DFT results

Compound, Symmetry, Theory, Conventional cell volume (8 atoms) [Å³]
V6CuCo, "Pm-3, no. 200", DFT (r2SCAN), 100.5